Simulation summary

Task: estimate the r²SCAN result for Cu₈O₈(NO₃) in Fmm2.
Answer: energy above hull 50 meV/atom, cohesive energy 3.97 eV/atom, states at Fermi level 0.13 per eV per atom, unenhanced Sommerfeld coefficient 6.0 mJ/(mol K²) and density 5.52 g/cm³

Q: What does r2SCAN+rVV10 give for BaCaAs in I4/mmm?
A: The energy above hull is 2 meV/atom, the cohesive energy is 3.68 eV/atom, the states at Fermi level is 0.23 per eV per atom, the unenhanced Sommerfeld coefficient is 1.59 mJ/(mol K²) and the density is 4.36 g/cm³.

Task: estimate the r²SCAN result for Ni₅Ga₃Ge₂ in Cmcm.
Answer: energy above hull 3 meV/atom, cohesive energy 4.30 eV/atom, states at Fermi level 0.36 per eV per atom, unenhanced Sommerfeld coefficient 8.5 mJ/(mol K²) and density 8.42 g/cm³

Q: What does r2SCAN+rVV10 give for Rb2Np2TiS6 in C2/m?
A: The energy above hull is 61 meV/atom, the cohesive energy is 4.96 eV/atom, the states at Fermi level is 0.10 per eV per atom, the unenhanced Sommerfeld coefficient is 2.5 mJ/(mol K²), the density is 4.79 g/cm³ and the formation energy with spin-orbit coupling is -1.751 eV/atom.

Q: What does r²SCAN give for Sc₆IrZn₅ in Cmmm?
A: The energy above hull is 0.0 meV/atom, the cohesive energy is 3.77 eV/atom, the states at Fermi level is 0.56 per eV per atom, the unenhanced Sommerfeld coefficient is 15.7 mJ/(mol K²), the density is 6.04 g/cm³ and the formation energy with spin-orbit coupling is -0.549 eV/atom.

Q: What does r²SCAN give for La₃Pt₅Zn₆ in Pmmn?
A: The energy above hull is 21 meV/atom, the cohesive energy is 4.36 eV/atom, the states at Fermi level is 0.54 per eV per atom, the unenhanced Sommerfeld coefficient is 17.8 mJ/(mol K²), the density is 11.1 g/cm³ and the formation energy with spin-orbit coupling is -0.842 eV/atom.

Q: What does r²SCAN give for Gd₃Au₇Sn₃ in P6₃/m?
A: The energy above hull is 0.0 meV/atom, the cohesive energy is 4.20 eV/atom, the states at Fermi level is 0.41 per eV per atom, the unenhanced Sommerfeld coefficient is 12.5 mJ/(mol K²), the density is 13.06 g/cm³ and the formation energy with spin-orbit coupling is -0.681 eV/atom.

Task: estimate the r²SCAN result for LaPd4Cu in Cmmm.
Answer: energy above hull 0.0 meV/atom, cohesive energy 4.64 eV/atom, states at Fermi level 0.41 per eV per atom, unenhanced Sommerfeld coefficient 5.82 mJ/(mol K²) and density 9.78 g/cm³